First-principles data

Task: estimate the r2SCAN ΔSCF with a full core hole result for the Cl–Si(O)–CH2–Si–F dimer under +1.2% strain.
Answer: ΔBE(Si 2p, right atom) 1.28 eV